Computed values

AgCuI2 (P-4m2) by PBEsol => unit-cell volume (4 atoms) 118.6 Å³, volume per atom 29.66 Å³